Simulation summary

TlCaTiCl6 [C2/c] was studied in r²SCAN+U+rVV10, where its average Bader volume of Tl equals 32.4 Å³, its average Bader volume of Ca equals 13.2 Å³, its average Bader volume of Ti equals 9.6 Å³ and its average Bader volume of Cl equals 33.4 Å³.